DFT results

cubic ZrFe3 [Pm-3m] / r2SCAN meta-GGA / magnetic moment per formula unit: 5.81 μB
monoclinic Ru3Bi5 [P21/m] / r2SCAN+rVV10 / total spin moment: 0.00 μB/formula unit
orthorhombic FeNiB [Ima2] / DFT (PBE) / magnetic moment: 2.47 μB/formula unit
monoclinic Zr2TiN2 [C2/m] / r2SCAN+rVV10 / total spin moment per formula unit: 0.00 μB
KNa2PO4 [Pna21] / DFT (PBEsol) / magnetic moment: 0.00 μB/formula unit
V4O9 [C2/m] / r2SCAN+D4 (remark: the magnetic order is undecided) / net moment: 2.00 μB/formula unit
orthorhombic MoMn2B4 [Immm] / r2SCAN meta-GGA / magnetic moment per formula unit: 4.25 μB
BeGeF4 [P4/n] / r2SCAN+rVV10 / net magnetic moment: 0.00 μB/formula unit